{"compound": "C12H9Ag3As2N2O12", "space_group": "P-1, #2", "method": "r²SCAN+rVV10", "calculated monolayer energy gap [eV]": 1.02, "calculated minimum direct band gap of the monolayer [eV]": 1.04}
{"compound": "Ba(H2PO2)2", "space_group": "Ccce, #68", "method": "HSE06 hybrid DFT", "calculated monolayer energy gap [eV]": 6.47}